Calculations on trigonal MgSnZn₂O₄ (P3m1, No. 156) with GGA-PBE yield a volume of the unit cell of 110.9 Å³ and a number of atoms in the cell of 8.
With r²SCAN, we obtain for tetragonal pentamolybdenum trisilicide a volume of the unit cell of 456.3 Å³ and a number of atoms in the cell of 32.
With r²SCAN, we obtain for orthorhombic NaLiCu₂O₂ (Immm, No. 71) a volume of the unit cell (24 atoms) of 320.1 Å³.
Calculations on monoclinic SnPtTe₄ (P2/m, No. 10) with r²SCAN yield a volume of the unit cell (6 atoms) of 172.2 Å³.
Calculations on KC3O4N3 (P21/m) with r²SCAN yield a volume of the unit cell (22 atoms) of 313.1 Å³.
With r²SCAN, we obtain for EuAuBi (P63/mmc) a volume of the unit cell of 170.4 Å³ and a number of formula units Z of 2.
Calculations on triclinic C₈H₆I₄ (P1̄, No. 2) with rVV10 yield a volume of the unit cell of 297.2 Å³ and a number of atoms in the cell of 18.
Calculations on MgMoO4 (I41/a) with HSE yield a volume of the unit cell (24 atoms) of 263.6 Å³ and a volume per atom of 10.98 Å³.